- monoclinic K2 Se4 Ti1 Zn1 (space group C2, #5): r²SCAN+rVV10 unit cell volume (Z = 2) 459.0 Å³
- monoclinic Al2 In4 P3 Sb3 (space group Cm, #8): PET-OMat-S (machine-learned potential) volume of the conventional unit cell (24 atoms) 696.1 Å³, volume per atom 29.00 Å³
- orthorhombic C2 Nb1 W1 (space group Amm2, #38): DFT (r2SCAN) conventional cell volume 175.5 Å³, number of atoms in the cell 16
- orthorhombic Au1 Ca2 In4 Ni1 (space group Amm2, #38): DFT (r2SCAN) unit cell volume 360.8 Å³, number of formula units Z 2
- tetragonal Hf12 In3 Mg1 (space group P4/mmm, #123): DFT (r2SCAN) unit cell volume (Z = 1) 344.3 Å³
- rhombohedral Ag2 Cl6 K1 Pu1 (space group R-3, #148): r²SCAN+rVV10 unit cell volume (hexagonal axes, Z = 3) 845.1 Å³
- Ti3SiO8 (space group C2/m): DFT (PBEsol) cell volume V (24 atoms) 232.9 Å³
- rhombohedral Ca2 Se1 Te1 (space group R3m, #160): DFT (PBEsol) unit cell volume (hexagonal axes) 460.4 Å³, number of formula units Z 3, volume per atom 38.37 Å³
- inverse Heusler Mn2CoSi (space group F-43m, #216): DFT (r2SCAN) (remark: doubtful) conventional cell volume 179.1 Å³, number of formula units Z 4
- cubic Cu1 Ru1 Sc1 Zr1 (space group F-43m, #216): MACE-MPA-0 (machine-learned potential) unit-cell volume 275.8 Å³, number of atoms in the cell 16
- hexagonal N3 Nb2 Ta1 (space group P-6m2, #187): MACE-MPA-0 (machine-learned potential) cell volume (Z = 1) 65.43 Å³
- Sr2OPo (space group P4/nmm): DFT (r2SCAN) unit cell volume (Z = 2) 226.0 Å³